Simulation summary

CuInO2 (space group P4mm) by DFT (PBE) → cell volume V (Z = 1) 52.60 Å³
SrYAuSi$_{3}$ (space group Fmmm) by r2SCAN meta-GGA → cell volume V 1036 Å³, number of formula units Z 8, volume per atom 21.58 Å³
BaCu$_{2}$(PO$_{4}$)$_{2}$ (space group P$\bar{1}$) by r2SCAN meta-GGA → cell volume V (Z = 4) 725.9 Å³
EuAg$_{4}$Cd$_{8}$ (space group I4/mmm) by PBE+U → cell volume V 576.9 Å³, number of formula units Z 2
Y$_{2}$HfTiN$_{2}$O$_{4}$ (space group C2) by r2SCANh+SOC → cell volume V 244.4 Å³, number of formula units Z 2, volume per atom 12.22 Å³
ZrNiAuAl (space group P$\bar{3}$m1) by DFT (PBEsol) → cell volume V (Z = 2) 129.8 Å³, volume per atom 16.22 Å³
Ga$_{13}$Al$_{3}$ (space group P1) by r2SCAN meta-GGA → cell volume V 284.2 Å³, number of formula units Z 1, volume per atom 17.76 Å³
AgBSe$_{2}$ (space group I$\bar{4}$2d) by r2SCAN+rVV10 → cell volume V 301.4 Å³, number of formula units Z 4
Pb$_{2}$MoWO$_{8}$ (space group I$\bar{4}$) by DFT-LDA → cell volume V 344.1 Å³, number of atoms in the cell 24
MgSc$_{2}$TaS$_{6}$ (space group C2/m) by r2SCAN+rVV10 → cell volume V 1211 Å³, number of formula units Z 6, volume per atom 20.19 Å³
LuInSe$_{2}$ (space group R3m) by r2SCAN+rVV10+SOC → cell volume V (hexagonal axes) 323.3 Å³, number of atoms in the cell 12
Ga$_{4}$As$_{2}$BiP (space group I$\bar{4}$) by HSE06 hybrid DFT → cell volume V (16 atoms) 387.4 Å³
SrMgIn$_{2}$O$_{5}$ (space group Pnnm) by r2SCAN meta-GGA → cell volume V (Z = 8) 913.0 Å³
TlYPuCl6 (space group P-31c) by r2SCAN+U → cell volume V (Z = 2) 605.0 Å³
KPb$_{2}$SbTe$_{4}$ (space group P6$_{3}$/mmc) by r2SCAN+rVV10 → cell volume V 560.6 Å³, number of atoms in the cell 16
In$_{2}$GaAlO$_{6}$ (space group R3) by DFT (PBEsol) → cell volume V (hexagonal axes) 326.7 Å³, number of formula units Z 3
CoNiCu (space group P3m1) by DFT (PBE) → cell volume V 33.71 Å³, number of atoms in the cell 3
AuCu (space group C2/m) by HSEsol → cell volume V 57.03 Å³, number of formula units Z 2
ordered GaAs$_{0.5}$Sb$_{0.5}$ (space group R$\bar{3}$m) by DFT (PBEsol) → cell volume V (hexagonal axes, 12 atoms) 250.4 Å³
In$_{6}$N$_{4}$PAs (space group P3m1) by r2SCAN meta-GGA → cell volume V 227.8 Å³, number of formula units Z 1, volume per atom 18.98 Å³
BaNbB$_{4}$ (space group Cmmm) by r2SCAN meta-GGA → cell volume V 143.1 Å³, number of formula units Z 2
SnO$_{2}$ (space group Pbca) by rigid-ion Morse (force field) → cell volume V (Z = 8) 298.4 Å³
SrCa$_{3}$Cu$_{4}$ (space group P3m1) by DFT (PBEsol) → cell volume V 213.2 Å³, number of formula units Z 1
MgZnBe4N4 (space group R3m) by HSEsol → cell volume V (hexagonal axes) 232.2 Å³, number of atoms in the cell 30
corundum-type Rh$_{2}$O$_{3}$ by rev-vdW-DF2 → cell volume V (hexagonal axes) 320.1 Å³, number of formula units Z 6
CeCoGe$_{3}$ (space group I4mm) by HSE06 hybrid DFT → cell volume V 174.1 Å³, number of formula units Z 2
TlCdCrI6 (space group P312) by DFT (PBEsol) → cell volume V 342.1 Å³, number of atoms in the cell 9
NaMgVO$_{4}$ (space group Cmcm) by PET-OMAD-S (machine-learned potential) → cell volume V (28 atoms) 333.0 Å³
C$_{8}$H$_{18}$BBr$_{2}$NO$_{2}$ (space group P$\bar{1}$) by r2SCAN+rVV10 → cell volume V (Z = 2) 613.8 Å³, volume per atom 9.590 Å³
Pt5CoSi2Ge (space group Pm) by DFT (PBEsol) → cell volume V 126.7 Å³, number of atoms in the cell 9, volume per atom 14.07 Å³
TaSi$_{2}$ (space group I4/mmm) by DFT (PBE) → cell volume V (6 atoms) 88.84 Å³
YScTa$_{2}$O$_{8}$ (space group P2) by r2SCAN meta-GGA → cell volume V (12 atoms) 146.8 Å³, volume per atom 12.24 Å³